BrITh (P6_3/mmc) | r2SCAN | minimum plasma energy over polarizations 0.12 eV | α_sol (flat surface) 65 % | −ε_1/ε_2 at 633 nm 0.00 | reflectivity at 633 nm 23 % | daylight transmittance at a film thickness of 10 nm 69 %
CuS (F-43m), wavelength: 1240, thickness: 200 | r2SCAN | minimum plasma energy over polarizations 5.86 eV | plasma frequency anisotropy ω_p,mid/ω_p,max along the principal axes 1 | transparency bandwidth above the lowest plasmon energy 0.08 eV | reflectivity at 1240 nm 94 % | −ε_1/ε_2 at 1240 nm 5.21 | perceptual lightness L* 90
Ga19N18Na6 (P3m1) | r2SCAN | minimum plasma energy over polarizations 0.00 eV | α_sol (flat surface) 59 % | −ε_1/ε_2 at 633 nm 0.28 | reflectivity at 633 nm 25 % | daylight transmittance at a film thickness of 10 nm 90 % | variation of reflectance R with polarisation at 633 nm 6 points
MgPbPt (F-43m) | r2SCAN | minimum plasma energy over polarizations 6.73 eV | α_sol (flat surface) 31 % | −ε_1/ε_2 at 633 nm 1.91 | reflectivity at 633 nm 79 % | daylight transmittance at a film thickness of 10 nm 57 %
PbSc2Te (P-6m2), wavelength: 633, thickness: 10 | r²SCAN+rVV10 | minimum plasma energy over polarizations 1.90 eV | reflectivity at 633 nm 43 % | −ε_1/ε_2 at 633 nm 0.00 | perceptual lightness L* 72 | colour coordinate a* -2 | b* value 7
ordered PdIn0.75Ga0.25 (Im-3m), wavelength: 633, thickness: 10 | PBEsol | minimum plasma energy over polarizations 7.17 eV | plasma frequency anisotropy ω_p,mid/ω_p,max along the principal axes 1 | reflectivity at 633 nm 57 % | −ε_1/ε_2 at 633 nm 0.60 | perceptual lightness L* 76 | colour coordinate a* 4
N6Th (P6_3/m) | r2SCAN | minimum plasma energy over polarizations 1.15 eV | α_sol (flat surface) 55 % | −ε_1/ε_2 at 800 nm 0.46 | reflectivity at 800 nm 46 % | daylight transmittance at a film thickness of 10 nm 61 % | variation of reflectance R with polarisation at 800 nm 20 points
Cu3O5Sr2 (Immm) | r2SCAN | minimum plasma energy over polarizations 0.26 eV | α_sol (flat surface) 61 % | −ε_1/ε_2 at 633 nm 0.00 | reflectivity at 633 nm 37 % | daylight transmittance at a film thickness of 10 nm 91 %
Cd2MgSr2 (Immm), wavelength: 350, thickness: 10 | PBEsol | minimum plasma energy over polarizations 3.26 eV | plasma frequency anisotropy ω_p,mid/ω_p,max along the principal axes 0.95 | reflectivity at 350 nm 46 % | −ε_1/ε_2 at 350 nm 0.53 | perceptual lightness L* 86 | colour coordinate a* 4
KSe (P6_3/m) | r2SCAN | minimum plasma energy over polarizations 0.38 eV | α_sol (flat surface) 79 %
BrFY (P4/nmm) | r²SCAN+rVV10 | minimum plasma energy over polarizations 0.06 eV | α_sol (flat surface) 65 % | −ε_1/ε_2 at 1550 nm 0.17 | reflectivity at 1550 nm 52 % | variation of reflectance R with polarisation at 1550 nm 1 points
AgO (P4_2/mmc), wavelength: 633, thickness: 10 | r2SCAN | minimum plasma energy over polarizations 2.92 eV | transparency bandwidth above the lowest plasmon energy 0.38 eV | reflectivity at 633 nm 10 % | −ε_1/ε_2 at 633 nm 0.00 | perceptual lightness L* 53 | colour coordinate a* -9